| Formula | Symmetry | Functional | Heat capacity at constant volume (50 K) [J/(mol K)] | Heat capacity at constant volume (100 K) [J/(mol K)] | Heat capacity at constant volume (200 K) [J/(mol K)] | Heat capacity at constant volume (298 K) [J/(mol K)] | Heat capacity at constant volume (600 K) [J/(mol K)] | Heat capacity at constant volume (1000 K) [J/(mol K)] |
|---|---|---|---|---|---|---|---|---|
| La2Ni2O5 | #15 | r²SCAN+U | 35.1 | 88.2 | 153.0 | 183.6 | 212.4 | 219.6 |
| BaPdMoO6 | P312 | DFT (r2SCAN) | 37.8 | 77.4 | 136.8 | 171.9 | 207.9 | 218.7 |
| Cs3MnI5 | #140 | r²SCAN+U+rVV10 | 166.5 | 202.5 | 217.8 | 221.4 | 224.1 | 224.1 |
| Ba2GaSbS5 | Pnma | r²SCAN+rVV10 | 75.6 | 141.3 | 192.6 | 208.8 | 220.5 | 223.2 |